Simulation summary

- Ti4TaV3Mn2 (Amm2), +2% uniaxial strain along [100]: r²SCAN largest V–ligand distance in the first coordination shell 3.284 Å, average lateral strain -0.654 %